Simulation summary

Calculations on Ca3AsBr3 (Pm-3m) with r2SCAN yield an E_g (r2SCAN, no SOC) of 1.97 eV.

Calculations on Fe_Ti in MgLu2TiO6 (P2_1/c) (1 of 4 replaced) with PBEsol yield a calculated highest occupied to lowest unoccupied eigenvalue gap of 0.122 eV.

Calculations on rock salt potassium fluoride with LDA yield an incompressibility of 44 GPa. Measurements on it find a bulk modulus of 30.28 GPa (rock salt, 295 K, isothermal, from single-crystal constants, ultrasonic pulse).

Calculations on Ba3LaInS6 (R-3c) with r2SCAN+rVV10 and r2SCAN yield an electron Fröhlich parameter α_e of 1.65, an electron-polaron binding energy E_b of 56 meV, an effective mass of the electron polaron of 0.64 m_e and a mean polar LO phonon energy of 33 meV.

Calculations on Cu_Be in zinc blende beryllium sulphide (under the most favorable growth conditions for the defect) with r2SCAN with HSE06 band edges (remark: further charges may be stable) yield a defect formation enthalpy with the Fermi energy at midgap of 0.35 eV.

Calculations on KCdAcCl6 (P-31c) with r2SCAN+rVV10 yield an electric field gradient (EFG) V_zz at potassium nuclei of 0.28 ×10²¹ V/m², a K-site field-gradient asymmetry parameter of 0.00, a K quadrupolar coupling magnitude of 0.409 MHz, a highest ν_NQR(K) of 0.204 MHz, an electric field gradient (EFG) V_zz at cadmium nuclei of -0.172 ×10²¹ V/m² and a Cd-site field-gradient asymmetry parameter of 0.00.

Calculations on CoMnO4 (Pmc2_1) (T/K = 300) with r2SCAN+U+rVV10 yield a median mean free path of heat-carrying phonons of 91 nm, a median group speed of heat-conducting phonon modes of 5.1 km/s and a median phonon lifetime (heat-carrying modes) of 16 ps.

With r2SCAN, we obtain for ZnInSbTe (P3m1) a net magnetic moment μ of 0.00 μB/atom.